First-principles data

Q: What does r2SCAN give for Al2Bi5O12 (C2/m)?
A: The unit cell volume is 500.5 Å³, the number of atoms in the cell is 38 and the volume per atom is 13.17 Å³.

Task: estimate the vdW-DF-cx result for bismuth(III) telluride (R-3m).
Answer: unit cell volume (hexagonal axes) 1034 Å³ and number of atoms in the cell 30